DFT results

Crystal; Space group; Theory; Result
Fe1 Nb2 W1; P4/mmm, no. 123; r2SCAN; "E_hull 77 meV atom⁻¹; cohesive energy 6.34 eV/atom; D(EF) 0.71 per eV per atom; bare electronic specific heat coefficient γ 6.72 mJ/(mol K²); calculated density 11.11 g/cm³; ΔEf with SOC 0.040 eV/atom"
Cr1 Ir2 Mg1; P4/mmm, no. 123; r2SCAN; "E_hull 10 meV atom⁻¹; cohesive energy 5.18 eV/atom; D(EF) 0.26 per eV per atom; bare electronic specific heat coefficient γ 2.44 mJ/(mol K²); calculated density 13.5 g/cm³; ΔEf with SOC -0.300 eV/atom"
KMg3(CO3)4; R32; r2SCAN; "E_hull 50 meV atom⁻¹; cohesive energy 5.53 eV/atom; D(EF) 0.35 per eV per atom; bare electronic specific heat coefficient γ 16.4 mJ/(mol K²); calculated density 2.73 g/cm³"
Ni4 Sn10 Yb5; P4/mbm, no. 127; r2SCAN; "E_hull 0.0 meV atom⁻¹; cohesive energy 3.75 eV/atom; D(EF) 0.74 per eV per atom; bare electronic specific heat coefficient γ 33.1 mJ/(mol K²); calculated density 8.96 g/cm³; ΔEf with SOC -0.529 eV/atom"
Mg1 Sc2 Zn16; R3m, no. 160; r2SCAN; "E_hull 14 meV atom⁻¹; cohesive energy 1.96 eV/atom; D(EF) 0.25 per eV per atom; bare electronic specific heat coefficient γ 11.2 mJ/(mol K²); calculated density 6.68 g/cm³"
Al3 Hf2 Ru1; P63/mmc, no. 194; r2SCAN; "E_hull 0.0 meV atom⁻¹; cohesive energy 5.62 eV/atom; D(EF) 0.58 per eV per atom; bare electronic specific heat coefficient γ 8.22 mJ/(mol K²); calculated density 8.94 g/cm³; ΔEf with SOC -0.657 eV/atom"
La4YSe5; I4/mmm; r²SCAN+rVV10; "E_hull 20 meV atom⁻¹; cohesive energy 5.69 eV/atom; D(EF) 0.60 per eV per atom; bare electronic specific heat coefficient γ 14.1 mJ/(mol K²); calculated density 6.33 g/cm³"
Ag3 Al6 Zn2; R-3m, no. 166; r2SCAN; "E_hull 35 meV atom⁻¹; cohesive energy 3.00 eV/atom; D(EF) 0.31 per eV per atom; bare electronic specific heat coefficient γ 8.0 mJ/(mol K²); calculated density 5.80 g/cm³"
CsLi2Cu2Br6; C2/m; r²SCAN+U+rVV10; "E_hull 33 meV atom⁻¹; D(EF) 0.11 per eV per atom; bare electronic specific heat coefficient γ 2.8 mJ/(mol K²); calculated density 4.43 g/cm³"
Pd1 Rh1 Ru1 Ta1; Pmmm, no. 47; r2SCAN; "E_hull 50 meV atom⁻¹; cohesive energy 6.36 eV/atom; D(EF) 0.64 per eV per atom; bare electronic specific heat coefficient γ 6.00 mJ/(mol K²); calculated density 13.93 g/cm³; ΔEf with SOC -0.417 eV/atom"
Ca2 In5 Pt3; Cmc21, no. 36; r2SCAN; "E_hull 21 meV atom⁻¹; cohesive energy 4.09 eV/atom; D(EF) 0.46 per eV per atom; bare electronic specific heat coefficient γ 10.9 mJ/(mol K²); calculated density 9.40 g/cm³; ΔEf with SOC -0.757 eV/atom"
C1 Ni1 Zr3; Cmcm, no. 63; r2SCAN; "E_hull 24 meV atom⁻¹; cohesive energy 6.47 eV/atom; D(EF) 0.61 per eV per atom; bare electronic specific heat coefficient γ 7.15 mJ/(mol K²); calculated density 6.83 g/cm³"